Computed values

NbHf$_{2}$IrO$_{8}$ in Cmm2 was studied in MACE-MPA-0 (machine-learned potential), where its volume per atom equals 12.3 Å³/atom. Mg$_{2}$BaAs$_{2}$ in I4/mmm was studied in r2SCAN+rVV10, from the elastic constants, where its polycrystalline longitudinal sound velocity equals 4.26 km s⁻¹, its polycrystalline transverse sound velocity equals 2.39 km s⁻¹ and its elastic Debye temperature equals 261 K. Within r²SCAN, Li$_{2}$BeH$_{4}$ (lithium tetrahydroberyllate) in Pc (remark: without LO-TO splitting) is found to have a highest-frequency Γ mode without LO–TO splitting of 1738 cm⁻¹. Within r2SCAN+U, Fe$_{2}$Na$_{3}$O$_{5}$ in P1 is found to have a calculated smallest valence-to-conduction band separation at the same k-point of 0.80 eV.